First-principles data

MnTe6O13 (space group R-3)
functional: r2SCAN+U
E_f: -1.27 eV per atom

Li2CaGeO4 (space group I-42m), (101) surface, ending in half a plane of Ca over O
functional: r2SCAN meta-GGA
unoccupied surface-state depth (E_c − E_ss): 0.84 eV
scalar surface stress ½ Tr f (positive if tensile): -0.5 N/m

C15H26O3S (space group P1, #1)
functional: HSE06 hybrid DFT
calculated bandgap energy: 5.86 eV

Ag2 Ca1 Sn2 (space group Fmmm, #69)
functional: PET-OMat-S (machine-learned potential)
average volume per atom: 25.3 Å3/atom